DFT results

Crystal; Symmetry; Functional; Result
SrW5Ge3; P-1; r2SCAN meta-GGA; "volume of the conventional unit cell 1395 Å³; number of atoms in the cell 72"
orthorhombic LiFeCrO4; Pmn2_1; r²SCAN+U; "volume of the conventional unit cell (Z = 2) 136.6 Å³; volume per atom 9.760 Å³"
triclinic BaSrAl4O8; P1; r2SCAN meta-GGA; "volume of the conventional unit cell 201.2 Å³; number of formula units Z 1"
rhombohedral KF3; R-3m; HSE06 hybrid DFT; "volume of the conventional unit cell (hexagonal axes, Z = 3) 262.1 Å³; volume per atom 21.84 Å³"
orthorhombic Sr2PdAu; Amm2; r2SCAN meta-GGA; volume of the conventional unit cell (Z = 2) 226.8 Å³
tetragonal Mg4LaCd; P4/mmm; DFT (PBEsol); "volume of the conventional unit cell 144.4 Å³; number of formula units Z 1"
Au3ScCl6; P-31c; r²SCAN+rVV10; volume of the conventional unit cell (Z = 2) 475.6 Å³
Pd3Co; P63/mmc; DFT (PBEsol); "volume of the conventional unit cell 109.9 Å³; number of atoms in the cell 8; volume per atom 13.74 Å³"
orthorhombic BiVO4 (bismuth vanadate); Cmcm; DFT (PBE); "volume of the conventional unit cell 293.5 Å³; number of atoms in the cell 24"
Ca3AlGa2Si2NbO14; C2; DFT (PBEsol); "volume of the conventional unit cell 554.8 Å³; number of formula units Z 2; volume per atom 12.06 Å³"
Ge2STe; Cm; PET-OMat-S (machine-learned potential); "volume of the conventional unit cell 199.8 Å³; number of formula units Z 2; volume per atom 24.97 Å³"
orthorhombic Cd3SSe2; Cmc2_1; Stillinger-Weber (force field); "volume of the conventional unit cell 640.9 Å³; number of atoms in the cell 24"